First-principles data

HSE06 predicts that Fe$_{2}$CaPN (No. 63) has a calculated band gap of 0.00 eV. HSE06 gives cubic Mn$_{3}$B$_{7}$O$_{13}$Br boracite a calculated band gap of 5.43 eV. r2SCAN+U gives Tl2CeInCl6 (P21/c) a calculated band gap of 2.14 eV. HSE06 predicts that V2O2(CN2) (P-3m1) has a calculated band gap of 2.83 eV. DD-RSH-CAM gives La$_{2}$CF$_{2}$ (No. 164) a calculated band gap of 1.79 eV. HSE06 gives ordered Mg$_{0.5}$Hg$_{0.5}$Te (No. 38) a calculated band gap of 1.17 eV. HSE06 predicts that CdC$_{12}$N$_{2}$H$_{10}$Br$_{2}$ (No. 2) has a calculated band gap of 3.19 eV. r2SCAN predicts that Ga$_{3}$Hg$_{2}$Ni$_{4}$ (No. 139) has a calculated band gap of 0.00 eV.